First-principles data

AcN2O6Br (C2/c, No. 15) by r2SCAN -> nearest neighbours (N–O) 1.22 Å, nearest neighbours (Ac–O) 2.71 Å, nearest neighbours (Ac–Br) 3.15 Å
Sr3Pt (Cmcm) by r2SCAN+rVV10 -> nearest neighbours (Sr–Pt) 3.05 Å
Hf2RhCu3 (P4mm) by r2SCAN -> nearest neighbours (Cu–Cu) 2.66 Å, nearest neighbours (Hf–Cu) 2.66 Å, nearest neighbours (Hf–Rh) 2.71 Å
HfPu2Cs3Te6 (C2/m, No. 12) by r2SCAN+rVV10 -> nearest neighbours (Hf–Te) 2.93 Å, nearest neighbours (Pu–Te) 3.17 Å, nearest neighbours (Cs–Te) 3.72 Å
ZnIrHf (Cmcm, No. 63) by r2SCAN -> nearest neighbours (Zn–Zn) 2.58 Å, nearest neighbours (Ir–Zn) 2.64 Å, nearest neighbours (Hf–Ir) 2.71 Å
Nd6N3S4Br (Pnma, No. 62) by r2SCAN -> nearest neighbours (Nd–N) 2.20 Å, nearest neighbours (Nd–S) 2.79 Å, nearest neighbours (Nd–Br) 3.12 Å
C16H15N3OS (P-1, No. 2) by r2SCAN+rVV10 -> nearest neighbours (H–N) 1.04 Å, nearest neighbours (C–H) 1.08 Å, nearest neighbours (C–N) 1.30 Å, nearest neighbours (C–O) 1.36 Å, nearest neighbours (C–C) 1.39 Å, nearest neighbours (C–S) 1.67 Å
MnF3 (P321) by r2SCAN+U -> nearest neighbours (Mn–F) 1.81 Å
AgTlS (Pnma, No. 62) by r2SCAN -> nearest neighbours (Ag–S) 2.51 Å, nearest neighbours (Tl–S) 3.13 Å
CrCoI6 (C2/c, No. 15) by r2SCAN+U+rVV10 -> nearest neighbours (Cr–I) 2.73 Å, nearest neighbours (Co–I) 2.76 Å
Al3AuRu2 (P4/mmm, No. 123) by r2SCAN -> nearest neighbours (Ru–Al) 2.52 Å, nearest neighbours (Au–Al) 2.76 Å
SnIn2MgBr6 (R3, No. 146) by r2SCAN+rVV10 -> nearest neighbours (Mg–Br) 2.65 Å, nearest neighbours (Sn–Br) 2.93 Å, nearest neighbours (In–Br) 3.27 Å
Ag3SeS (C2/m, No. 12) by r2SCAN -> nearest neighbours (Ag–S) 2.42 Å, nearest neighbours (Ag–Se) 2.59 Å
C12H19N3O4 (Pc, No. 7) by r2SCAN+rVV10 -> nearest neighbours (H–N) 1.02 Å, nearest neighbours (C–H) 1.08 Å, nearest neighbours (O–N) 1.24 Å, nearest neighbours (C–O) 1.26 Å, nearest neighbours (C–N) 1.35 Å
ordered W1.5Mo1.5Al (R32, No. 155) by r2SCAN -> nearest neighbours (W–Mo) 2.48 Å, nearest neighbours (Mo–Al) 2.77 Å
Au4CuCa (C2/m, No. 12) by r2SCAN -> nearest neighbours (Cu–Cu) 2.40 Å, nearest neighbours (Cu–Au) 2.55 Å, nearest neighbours (Ca–Au) 2.96 Å
La8CoIrPt2 (P2/m) by r2SCAN -> nearest neighbours (La–Co) 2.74 Å, nearest neighbours (La–Ir) 2.86 Å, nearest neighbours (La–Pt) 2.88 Å
Sn2CoO5 (Cmcm, No. 63) by r2SCAN+U -> nearest neighbours (Co–O) 1.97 Å, nearest neighbours (Sn–O) 2.00 Å
GaPd4MgSc2 (R-3m, No. 166) by r2SCAN -> nearest neighbours (Sc–Pd) 2.71 Å, nearest neighbours (Pd–Ga) 2.74 Å, nearest neighbours (Mg–Pd) 2.78 Å
Tl4OBrCl (P2_1/m, No. 11) by r2SCAN+rVV10 -> nearest neighbours (Tl–O) 2.32 Å, nearest neighbours (Tl–Cl) 3.03 Å, nearest neighbours (Tl–Br) 3.23 Å
Zn10YCa (Pmmm, No. 47) by r2SCAN -> nearest neighbours (Zn–Zn) 2.57 Å, nearest neighbours (Ca–Zn) 3.04 Å, nearest neighbours (Y–Zn) 3.06 Å
AgMgSc (I4mm, No. 107) by r2SCAN -> nearest neighbours (Mg–Ag) 2.85 Å, nearest neighbours (Sc–Ag) 2.94 Å
Cu2KP2S6 (C2/m, No. 12) by r2SCAN+rVV10 -> nearest neighbours (P–S) 2.01 Å, nearest neighbours (Cu–S) 2.29 Å, nearest neighbours (K–S) 3.17 Å
AlZn3K2F12 (R-3m, No. 166) by r2SCAN -> nearest neighbours (Al–F) 1.80 Å, nearest neighbours (Zn–F) 1.95 Å, nearest neighbours (K–F) 2.87 Å